Computed values

formula, symmetry, case, method, result
Ga4TeSe3, P63mc, at 300 K, r2SCAN+rVV10, frequency below which heat is carried in 100 nm grains (50%) 61 cm-1; frequency below which heat is carried in 100 nm grains (90%) 100 cm-1
trigonal La6MgGe2Se14, P3, -, r2SCAN+rVV10, nearest neighbours (Ge–Se) 2.31 Å; nearest neighbours (Mg–Se) 2.76 Å; nearest neighbours (La–Se) 2.99 Å
orthorhombic BaGa2B2O7, Cmcm, -, r2SCAN, vibrational free energy (50 K) 91 meV/atom; vibrational free energy (100 K) 90 meV/atom; vibrational free energy (200 K) 81 meV/atom; vibrational free energy (298 K) 65 meV/atom; vibrational free energy (600 K) -13 meV/atom; vibrational free energy (1000 K) -169 meV/atom
K3HoOs2O9, P-3m1, -, r2SCAN, nearest neighbours (Os–O) 1.87 Å; nearest neighbours (Ho–O) 2.20 Å; nearest neighbours (K–O) 2.79 Å